First-principles data

According to GGA-PBEsol, ordered Cu₂P₀.₅As₀.₅ [P4mm] has a unit cell volume of 78.79 Å³ and a number of atoms in the cell of 6.
According to GGA-PBE, Rb₂Sn₂O₃ [I2₁3] has a unit cell volume (28 atoms) of 685.7 Å³.
At the MACE-MPA-0+D3(BJ) (machine-learned potential) level, AgCu₃O₂ [P2] shows a unit cell volume of 165.7 Å³ and a number of formula units Z of 2.
According to r²SCAN, Sr(ClO₄)₂ [P1̄] has a unit cell volume (11 atoms) of 140.4 Å³.
At the r²SCAN+U level, NiCoFeO₄ [P4₁22] shows a volume of the unit cell (Z = 4) of 286.7 Å³.
At the r²SCAN+U level, Ba2PtNpO6 [C2/m] shows a conventional cell volume (20 atoms) of 326.2 Å³ and a volume per atom of 16.31 Å³.
According to r²SCAN, B1 GaAs has a volume of the conventional unit cell (8 atoms) of 151.1 Å³ and a volume per atom of 18.89 Å³.
According to r²SCAN, CaMg4GeSi2 [P4/mmm] has a volume of the unit cell of 171.8 Å³, a number of atoms in the cell of 8 and a volume per atom of 21.47 Å³.
At the rVV10 level, ordered NbSe₀.₇₅S₁.₂₅ [Cm] shows a cell volume of 505.0 Å³, a number of atoms in the cell of 24 and a volume per atom of 21.04 Å³.
According to LDA, CsBiSe₂ [R3̄m] has a volume of the unit cell (hexagonal axes, Z = 3) of 383.3 Å³.
At the r²SCAN+D3(BJ) level, Bi3SbP4S4 [P1] shows a unit cell volume of 318.4 Å³ and a number of atoms in the cell of 12.
According to SevenNet-l3i5 (machine-learned potential), Tl₂TeO₂F₄ [I4/m] has a unit cell volume (Z = 2) of 364.0 Å³ and a volume per atom of 20.22 Å³.
At the PBEsol+D3(BJ) level, CuCd2InSe4 [Cm] shows a conventional cell volume of 401.9 Å³, a number of atoms in the cell of 16 and a volume per atom of 25.12 Å³.
At the r²SCAN level, Cu₂Mg₂O₃ [Pm] shows a unit cell volume (154 atoms) of 1535 Å³.
At the r²SCAN+rVV10 level, CsPb₂CoO₆ [P3̄1m] shows a volume of the unit cell (10 atoms) of 188.7 Å³ and a volume per atom of 18.87 Å³.
According to LDA, WC-type MoC has a cell volume of 19.90 Å³, a number of formula units Z of 1 and a volume per atom of 9.952 Å³.
At the r²SCAN level, AuBiO₂ [P4mm] shows a volume of the conventional unit cell of 62.94 Å³ and a number of formula units Z of 1.
According to r²SCAN+U+rVV10, WF5 [C2/c] has a unit cell volume of 327.6 Å³ and a number of formula units Z of 4.
At the r²SCAN level, YMg₅In₆ [Immm] shows a conventional cell volume of 557.8 Å³, a number of atoms in the cell of 24 and a volume per atom of 23.24 Å³.
At the LDA level, ordered GaAs₀.₂₅P₀.₇₅ [P4̄3m] shows a volume of the unit cell of 162.4 Å³ and a number of atoms in the cell of 8.
According to GGA-PBEsol, Mo₄CdGeC₂ [Amm2] has a conventional cell volume (Z = 2) of 217.4 Å³.
According to MACE-MPA-0 (machine-learned potential), ZnCd3Sn2O8 [Pm] has a unit cell volume of 178.6 Å³, a number of formula units Z of 1 and a volume per atom of 12.75 Å³.
According to GGA-PBEsol, Ca₂PtN₂ [I4/mmm] has a cell volume (10 atoms) of 155.6 Å³.
At the GGA-PBEsol level, WRu₂ [I4/mmm] shows a conventional cell volume of 85.10 Å³ and a number of atoms in the cell of 6.